Formula, Symmetry, Case, Method, Remark, Result
Pb₂SSe, Pmmm, "Cl_Se defect (site 2 of 2), 1 in every 6 substituted", PBEsol, -, substitution energy E_sub -0.27 eV
C3I6, P-1, -, HSE06+D3(BJ), doubtful, hole conductivity effective mass (directional harmonic mean) 1.119 m_0
MgRu₄Si₃, P4/mmm, -, r2SCAN, -, absorptive part of the interband relative permittivity at 0.5 eV 21; absorptive part of the interband relative permittivity at 0.75 eV 6.1; absorptive part of the interband relative permittivity at 1 eV 3.3; absorptive part of the interband relative permittivity at 1.25 eV 2.4; absorptive part of the interband relative permittivity at 1.5 eV 2.1; absorptive part of the interband relative permittivity at 2 eV 5.1
Li₃CoMnO₆, C2, -, r2SCAN+U, -, saturation magnetic polarisation J_s 0.12 T
Ca₂YRuO₆, Pc, 99Ru Mössbauer spectrum, r2SCAN, -, Ru isomer shift relative to Ru metal 0.07 mm/s; eQV_zz(Ru) -0.22 mm/s; zz component of the Ru electric-field-gradient tensor in its principal axis system -2.81 ×10²¹ V/m²; EFG asymmetry parameter η at the Ru site 0.43
BaLaCrTiO₆, Pmma, -, r2SCAN+U shifted to the HSE06 gap, -, a-axis refractive index at 589 nm 2.36; n_b(589 nm) 2.34; refractive index along the c axis at 589 nm 2.38
defect zinc-blende Si₃P₄, -, (100)-oriented surface, "G₀W₀@r2SCAN, with the vacuum from r2SCAN", -, surface G0W0 ionization potential 5.89 eV; E_vac − E_CBM (G_0W_0) 4.73 eV
hexagonal lanthanum oxide, -, Ge_La-F_O pair, HSE06, -, μ_spin(q = +2) 0 μ_B; μ_spin(q = 0) 0 μ_B; μ_spin(q = -4) 0 μ_B